{"compound": "Ba2BiTaO6", "space_group": "R-3", "method": "MACE-MPA-0+D3(BJ) (machine-learned potential)", "unit cell volume (hexagonal axes, 30 atoms) [Å³]": 481.2, "volume per atom [Å³]": 16.04}
{"compound": "SeS2", "space_group": "C2", "method": "r2SCAN+D3(BJ)", "unit cell volume (Z = 2) [Å³]": 153.4}
{"compound": "Cu3Zn3(AsO4)4", "space_group": "P2_1/c", "method": "r2SCAN+U", "unit cell volume (Z = 2) [Å³]": 624.5}
{"compound": "Sr2TlInBr5Cl", "space_group": "P1", "method": "r2SCAN+SOC", "unit cell volume (10 atoms) [Å³]": 381.9}
{"compound": "LiSm3SnSe3S4", "space_group": "P63", "method": "r2SCAN meta-GGA", "unit cell volume (24 atoms) [Å³]": 554.6}
{"compound": "H2CdO2", "space_group": "P3m1", "method": "PBE+D3(BJ)", "unit cell volume [Å³]": 53.14, "number of formula units Z": 1}
{"compound": "CsCl-type YZn", "method": "PET-OMat-S (machine-learned potential)", "unit cell volume (Z = 1) [Å³]": 45.84}
{"compound": "CaCdF4", "space_group": "P4/mmm", "method": "HISS+SOC", "unit cell volume (6 atoms) [Å³]": 79.54, "volume per atom [Å³]": 13.26}
{"compound": "La3Cu4In4", "space_group": "I-43m", "method": "GGA-PBEsol", "unit cell volume [Å³]": 490.9, "number of atoms in the cell": 22}
{"compound": "Cs12K3Au4", "space_group": "Im-3m", "method": "r2SCAN meta-GGA", "unit cell volume (38 atoms) [Å³]": 3088}
{"compound": "Li2AuSb", "space_group": "F-43m", "method": "GGA-PBEsol", "unit cell volume (16 atoms) [Å³]": 275.6}
{"compound": "Sc3Zn7Ga2", "space_group": "C2/m", "method": "r2SCAN meta-GGA", "unit cell volume (24 atoms) [Å³]": 393.5}